At the r²SCAN level, ScAlO$_{3}$ in R$\bar{3}$, rhombohedral (evaluated at temperature T = 300 K) shows a Λ$_{median}$ of heat-carrying phonons of 46 nm, a median velocity of the phonons responsible for heat conduction of 5.3 km s⁻¹ and a median lifetime of the phonons responsible for heat conduction of 8.0 ps.
At the r2SCAN with HSE06 band edges level, F$_\text{S}$ in ordered Mg$_{0.5}$Zn$_{0.5}$Se$_{0.5}$S$_{0.5}$ in P3m1, trigonal shows a transition level ε(+/-) measured from the VBM of 2.51 eV and a transition level ε(+/-) measured down from the CBM of 0.35 eV.
According to r2SCAN with HSE06 band edges, Ca on Al's site in Ca3AlN3 in P21/c (remark: further charges may be stable) has a zero-phonon line for electron capture in charge state 0 of 2.85 eV, a reorganisation energy λ for electron capture by a centre of charge 0 of 0.55 eV, a mean phonon energy ħω for electron capture at q = 0 of 52 meV, a Huang–Rhys factor S (lower bound, electron capture, q = 0) of 10.5, a classical nonradiative multiphonon (NMP) barrier for electron capture in charge state 0 of 2.40 eV and an E$_{em}$ (radiative e⁻ capture, initial charge 0) of 2.30 eV.
At the HSE06 level, ordered Ga$_{0.75}$Al$_{0.25}$P$_{0.25}$As$_{0.75}$ in R3m, rhombohedral (P = 4 GPa) shows a volume strain ε$_{V}$ of -4.607 %.
At the r2SCAN+rVV10 level, hatchite (TlAgPbAs$_{2}$S$_{5}$) shows a formation energy relative to the convex hull of 0.0 meV atom⁻¹, an atomisation energy per atom of 3.36 eV/atom, a mass density of 5.78 g/cm^3 and a formation enthalpy with spin-orbit coupling of -0.307 eV/atom. When it is measured, the density is 5.8 g/cm³ (hatchite, calculated from X-ray cell).
According to r2SCAN+rVV10 shifted to the HSE06 gap, Ag$_{3}$IBr$_{2}$ in Imm2, orthorhombic has a calculated offset of the absorption onset above the band gap of 0.03 eV, an energy at which direct absorption first reaches 10 per micrometre of 4.04 eV, an α$_{direct}$ at λ = 589 nm of 0.00 per μm and a η$_{max}$ of an ideal 0.5 μm thick solar cell (direct transitions only) of 14.1 %.
At the r²SCAN level, YPdGa in P$\bar{6}$m2, hexagonal shows a V/N of 20.2 A^3/atom.
At the HSE06 level, GaZr$_{4}$N$_{3}$ in P6$_{3}$/mmc, hexagonal shows a calculated electronic band gap of 0.00 eV.
At the r²SCAN level, PdSbO$_{4}$ in I4$_{1}$md, tetragonal shows a DOS at E$_{F}$ with SOC of 0.12 per eV per atom.
According to r2SCAN+rVV10, LaH$_{2}$I in R$\bar{3}$m, rhombohedral has a hole effective mass in the ab plane of 0.88 m_0.
At the HISS level, a (11$\bar{2}$0)-oriented surface of ZrCuGa in P$\bar{6}$m2, hexagonal (4.1 Å thin film) shows a calculated electronic band gap of 0.00 eV.
At the r2SCAN+U level, K2CoO2 in P21/c (at 300 K) shows a Λ$_{median}$ of heat-carrying phonons of 7.9 nm, a median velocity of the phonons responsible for heat conduction of 2.0 km s⁻¹ and a median lifetime of the phonons responsible for heat conduction of 3.5 ps.
At the r2SCAN+rVV10 level, Y$_{6}$Bi$_{3}$As$_{2}$Te in C2/m, monoclinic shows a reflectance at a wavelength of 450 nm of 39 %, a reflectance at a wavelength of 550 nm of 35 %, a reflectance at a wavelength of 633 nm of 38 % and a reflectance at a wavelength of 650 nm of 38 %.
According to r²SCAN, AmTiO$_{3}$Cl in C2/m, monoclinic has a hole effective mass along b of 6.2 m_0, a m$_{h}$* at 16° from [101] of 6.6 m_0 and a m$_{h}$* at 13° from [10$\bar{1}$] of 11 m_0.
According to r2SCAN+U, DyCu3Mn4O12 in Im-3 has a mean Bader basin volume V$_{Bader}$ of Dy of 12.1 Å3, a mean Bader basin volume V$_{Bader}$ of Cu of 9.4 Å3, a mean Bader basin volume V$_{Bader}$ of Mn of 6.7 Å3 and a mean Bader basin volume V$_{Bader}$ of O of 10.3 Å3.
At the r2SCAN with HSE06 band edges level, V$_\text{O}$ in orthorhombic LaGaO$_{3}$ in Pnma, orthorhombic (defect on 8d at 0.23, 0.54, 0.73, under the growth conditions where it forms most easily) (remark: further charges may be stable) shows a ΔH$_{f}$ (E$_{F}$ = E$_{VBM}$ + E$_{g}$/2) of 0.67 eV.